We ran r2SCAN on Sn₃In₄O₁₂ in P1 and found that its pressure coefficient of the band gap dE_g/dP is 40.0 meV/GPa, its calculated derivative of the band gap with respect to ln V is -7.32 eV, its calculated direct-gap volume deformation potential aV is -8.29 eV and its bulk modulus under hydrostatic loading is 183 GPa.
We ran r²SCAN+U on Co₂Na₇O₆ in Cc and found that its pressure coefficient of the band gap dE_g/dP is -38.7 meV/GPa, its calculated derivative of the band gap with respect to ln V is 1.87 eV, its calculated direct-gap volume deformation potential aV is 1.83 eV, its logarithmic derivative of the magnetic moment with respect to volume is 0.04 and its bulk modulus under hydrostatic loading is 48.3 GPa.